DFT results

Calculations on V5Co4Ge4 (space group I-42m) with r²SCAN yield a cell volume V (Z = 2) of 347.6 Å³.
Calculations on Sr2CaNbO6 (space group C2/m) with r²SCAN yield a volume of the conventional unit cell of 288.2 Å³ and a number of atoms in the cell of 20.